Simulation summary

Zn$_{3}$In$_{2}$Te$_{6}$ (R3); r2SCAN+rVV10; total magnetic moment: 0.00 μB per formula unit
Ca$_{2}$La$_{2}$N$_{3}$ (R-3m); r2SCAN; net magnetic moment: 0.00 μB per formula unit
BeSiO$_{3}$ (Aem2); PBE0; net magnetic moment: 0.00 μB per formula unit
Na$_{6}$CrFeSi$_{2}$C$_{2}$O$_{14}$ (Pm); r2SCAN (remark: not the ground state); total magnetic moment per formula unit: 8.00 μB
NaZr$_{7}$Si$_{7}$Te$_{7}$ (Fmmm); r2SCAN; magnetic moment per formula unit: 0.00 μB
MgZn$_{3}$S$_{4}$ (P-43m); HSEsol; total magnetic moment: 0.00 μB per formula unit
ZnNiPdO$_{4}$ (P4$_{1}$22); r2SCAN+U; total magnetic moment per formula unit: 0.00 μ_B
L12 LaPd$_{3}$; r2SCAN; total magnetic moment: 0.00 μB/formula unit
MnAu$_{2}$ (I4/mmm); r2SCAN; magnetic moment: 4.20 μB per formula unit
Ba$_{2}$Sc$_{2}$GeO$_{3}$ (P4/nmm); r2SCAN; total magnetic moment per formula unit: 0.00 μB
Co2IrO4 (Imma); r2SCAN+U (remark: the magnetic order is undecided); net magnetic moment: 0.01 μB per formula unit
Au$_{2}$RuTe$_{3}$ (Cm); r2SCAN+rVV10; magnetic moment: 0.00 μB/formula unit
CsBeSbSe$_{3}$ (Cmc2$_{1}$); r2SCAN+rVV10; total magnetic moment: 0.00 μB per formula unit
LiCeTl$_{4}$ (P-3m1); PBE; total magnetic moment: 0.00 μB/formula unit
KCrO$_{2}$ (Cmcm); DD-r2SCANH; magnetic moment per formula unit: 0.00 μB
Rb$_{3}$MnBr$_{7}$ (P4/mbm); r2SCAN+U+rVV10; total magnetic moment: 3.00 μB per formula unit